First-principles data

At the r²SCAN with HSE06 band edges level, Mg3Pt on amorphous ZrO2 (remark: a learned potential made the glass; doubtful) shows a p-SBH of 4.39 eV.

At the PBEsol+DMFT at 600 K with a fixed double counting level, Co5Ga4 (I4/mmm) (double counting: fixed, bands: pbesol, kelvin: 600) shows a relative DMFT spectral weight of the magnetic ions at the poorer gap edge (taken as 0 for no gap or a gap set by a wide band) of 0.00 %.

At the DFT (r2SCAN) level, YCo₃GeB (P6/mmm) shows a 4d orbital population per Y atom (occupied states) of 2.2, an Y 4d-band center vs. EF (occupied states) of -2.71 eV, a 3d orbital population per Co atom (occupied states) of 7.9, a Co 3d-band center vs. EF (occupied states) of -1.80 eV, a 4s orbital population per Ge atom (occupied states) of 1.3 and a Ge 4s-band center vs. EF (occupied states) of -9.59 eV.

At the r²SCAN+rVV10 level, P4/mbm Nb3Si2(110) on P21 Te2O5(001) (remark: this method failed a lab check: work of separation) shows a work of interfacial separation of 3.00 J/m^2.

According to DFT (r2SCAN), Mg5Pd2 (P63/mmc) has a D_calc of 4.20 g/cm^3, a formation energy with respect to competing phases of -4 meV/atom, an E_coh per atom of 2.86 eV atom⁻¹ and a total DOS at the Fermi energy of 0.38 per eV per atom.

According to DFT (PBEsol), BaAgZn₂Ga (Imm2) (at 1 GPa) has an atomic volume of 21 A^3/atom.

According to DFT (r2SCAN), the N-Sr pair (N_{O}–Sr_{La}) in hexagonal lanthanum(III) oxide (P-3m1) (remark: the host may rearrange around N_O–Sr_La(+1); the host may rearrange around N_O–Sr_La(0)) has a metastable (+1/0) donor level above the valence band of 1.59 eV.

According to r²SCAN with spin–orbit coupling, electrons in InAsS (P21/m) (remark: The undoped crystal's own electrons and holes change the coefficient by 10 μV/K or more up to 10²⁰ per cm³ at 300 K, up to 10²⁰ at 600 K and up to 10²¹ at 900 K, and the second set's often at heavier doping and lower temperature too. Those values hang on the overlap, and on giving electrons and holes the same relaxation time. r2SCAN can close a real gap. HSE06 gives these bands no gap) has a thermopower at 600 K for a doping level of 1e+20 cm⁻³ of -26 μV K⁻¹ and a thermopower at 600 K for a doping level of 1e+21 cm⁻³ of -75 μV K⁻¹.

According to hybrid DFT (HSE06), the P-P pair (P_{Ge}–P_{Si}) in zinc-blende Si₀.₅Ge₀.₅ (F-43m) (an ordered alloy) (remark: P_Ge–P_Si(+2) can rearrange into a lower defect; P_Ge–P_Si can rearrange into a lower defect) has a (+2/+1) double donor level above the valence band of 0.31 eV and a (+2/+1) double donor level below the conduction band of 0.78 eV.

According to DFT (r2SCAN), In3AlP4 (P-43m) has a root-mean-square displacement of In along one axis at 0 K of 0.040 Å, a root-mean-square displacement of Al along one axis at 0 K of 0.052 Å and a root-mean-square displacement of P along one axis at 0 K of 0.049 Å.

According to DFT (r2SCAN), the (14-50) surface of La3RhO6 (R-3) (ending in LaO2 over LaRhO2) has an energy of occupied surface states above the valence band maximum of 0.10 eV, an offset of the empty surface band minimum below the bulk CBM of 1.37 eV and an isotropic surface stress f (tensile positive) of 0.6 N/m.

At the r²SCAN+U level, the BaMgNiF₆(10-10) surface (P-31c) (outermost layer Ni (out of MgNi), subsurface a half-occupied layer of F, a half-occupied layer of F, Mg (out of MgNi) and Ba₂F₄) shows an offset of the empty surface band minimum below the bulk CBM of 1.63 eV and an isotropic surface stress f (tensile positive) of 0.3 N/m.

According to DFT (r2SCAN), the (101) surface of HoIr2Si2 (P4/nmm) (ending in half a plane of Ho over IrSi) has an electron work function of 3.8 eV.

At the DFT (r2SCAN) level, Pd₅AgP (P4/mmm) shows a Drude plasma frequency of 4.96 eV, a vF,rms of 6.18 ×10⁵ m/s, a ρ0 × λ of 13.1 ×10⁻¹⁶ Ω m², a ħω_p,min of 4.82 eV, a maximum plasma frequency of 5.02 eV and a best-axis ρλ of 12.7 ×10⁻¹⁶ Ω m².

At the DFT (r2SCAN) level, Cs₂TaTe₃O₁₂ (R-3m) shows an atomic volume of 15 A^3/atom.

At the HISS level, ZrNi₄Au (F-43m) shows a lowest ω_opt(Γ) (< 0 if imaginary) of 129.6 cm⁻¹.

According to r²SCAN+rVV10 with HSE06 band edges, a substitutional Zr impurity at the Ho site in CsHoZnTe₃ (Cmcm) has a luminescence band width at 300 K for capture of a hole by the defect with charge 0 of 0.26 eV.

At the DFT (r2SCAN) level, Hf₄Pd₁₅In (P4/mmm) shows a ħω_p (intraband, unscreened) of 2.56 eV, a smallest eigenvalue of the unscreened plasma frequency tensor of 2.22 eV, a lowest plasmon excitation energy of 9.61 eV, a solar absorptance αs (opaque) of 45 %, a daylight transmittance of a 10 nm film of 10 % and a hyperbolic bandwidth of 0.00 eV.

According to DFT (r2SCAN), SrAs₂O₆ (P-31m) has an enthalpy of formation of -1.9 eV atom⁻¹.

As measured, Bi2SiO5 (Cmc21) has a static permittivity of 30 (orthorhombic). At the DFT (PBEsol) level, orthorhombic bismuth metasilicate (Cmc2₁) shows an εs of 31.

According to DFT (r2SCAN), Ti₂PdPt₂ (P4/mbm) has a N_3d(EF) of Ti in states/(eV·Ti atom) of 0.71, a N_4d(EF) of Pd in states/(eV·Pd atom) of 0.30 and a N_5d(EF) of Pt in states/(eV·Pt atom) of 0.17.

At the DFT (r2SCAN) level, Pd₂Pt₈Sb (C2/m) shows a 4d orbital population per Pd atom (occupied states) of 9.3, a Pd 4d-band center vs. EF (occupied states) of -2.66 eV, a 5d orbital population per Pt atom (occupied states) of 9.0, a Pt 5d-band center vs. EF (occupied states) of -3.29 eV, a 5s orbital population per Sb atom (occupied states) of 1.6 and a Sb 5s-band center vs. EF (occupied states) of -10.88 eV.

At the DFT (r2SCAN) level, Ba₃AuSn₃ (C2/m) shows an enthalpy of formation of -0.8 eV atom⁻¹.

At the DFT (r2SCAN) level, MgHf4S8 (C2/m) shows a ρλ figure of merit along the worst transport axis of 428 ×10⁻¹⁶ Ω m².